DFT results

RPBE run on orthorhombic TbNiGa2 (Cmcm, #63), (010)-oriented surface finished: adsorption energy of whole N2 in RPBE = -0.27 eV